DFT results

Calculations on La4N3S [R-3m, rhombohedral] with DFT (r2SCAN) (remark: metallic, and in good metals electrons carry most of the heat) yield a bulk over shear modulus of 1.94, a longitudinal sound speed of 5.44 km/s, a transverse sound speed of 3.01 km/s, a mean sound speed of 3.35 km/s, a Debye temperature of 366 K and a minimum lattice thermal conductivity of 0.86 W/(m K).

With DFT (r2SCAN), we obtain for Sr2MgRh4P3 [P-4m2, tetragonal] (remark: metallic, and in good metals electrons carry most of the heat) a bulk over shear modulus of 2.31, a longitudinal sound speed of 5.45 km/s, a transverse sound speed of 2.85 km/s, a mean sound speed of 3.19 km/s, a Debye temperature of 367 K and a minimum lattice thermal conductivity of 0.93 W/(m K).